Computed values

formula & symmetry & system & functional & result \\
\hline
monoclinic C8H4K2O4 & P2_1/c, No. 14 & - & HSE06 hybrid DFT & computed band gap 4.5 eV \\
rhombohedral WSrBa2O6 & R-3, No. 148 & - & r2SCAN meta-GGA & quadrupole coupling size (Sr) 25.5 MHz; highest NQR line (Sr) 4.25 MHz; field gradient Vzz (W) 1.01 ×10²¹ V/m²; field gradient's asymmetry (W) 0.00; field gradient Vzz (O) -0.73 ×10²¹ V/m²; field gradient's asymmetry (O) 0.82 \\
tetragonal Ga2InHf & I-4m2, No. 119 & - & r2SCAN meta-GGA & volume 19 Å³ per atom \\
hexagonal ordered GaBr1.5I1.5 & P-6, No. 174 & 3 GPa & r2SCAN+D3(BJ) & computed band gap 2.4 eV \\